compound & symmetry & method & MCA energy [meV per magnetic atom] \\
\hline
Sr₂FeSbO₆ & P-1 & r2SCAN+SOC & 0.012 \\